Calculated properties

According to SOGGA, Sc<sub>2</sub>PdCu<sub>2</sub> (I4/mmm) has a calculated band gap of 0.00 eV.